compound & symmetry & theory & unit-cell volume [Å³] & number of formula units Z \\
\hline
B3As2Sb & Imm2 & revPBE+D3(BJ) & 175.7 & 2 \\